First-principles data

crystal  symmetry  case  theory  remark  result
orthorhombic Ba<sub>2</sub>YAlO<sub>5</sub>  Imma  fixed Ba<sub>2</sub>InAlO<sub>5</sub> cell  MACE-MPA-0 (machine-learned potential)  without LO-TO splitting  highest phonon wavenumber at q = 0 (without LO–TO splitting) 777 cm-1
rhombohedral InGeTe<sub>3</sub>  R-3  -  DFT (r2SCAN)  -  computed band gap 0.91 eV
rhombohedral Zr<sub>5</sub>Al<sub>2</sub>C<sub>3</sub>  R-3m  -  DFT (r2SCAN)  -  bare plasma frequency ω<sub>pl</sub> 3.52 eV; Fermi velocity v<sub>F</sub> (rms) 5.42 ×10⁵ m/s; interconnect figure of merit ρλ 22.2 ×10⁻¹⁶ Ω m²; lowest Drude plasma frequency 1.46 eV; maximum Drude plasma frequency 4.18 eV; electrical resistivity times electron mean free path (ρ·λ) for transport along the best axis 16.0 ×10⁻¹⁶ Ω m²
K2YPuO6  Fm-3m  -  r2SCAN+U  -  ⟨q<sub>Bader</sub>⟩(K) 0.86 e; ⟨q<sub>Bader</sub>⟩(Y) 2.25 e; ⟨q<sub>Bader</sub>⟩(Pu) 2.78 e; ⟨q<sub>Bader</sub>⟩(O) -1.12 e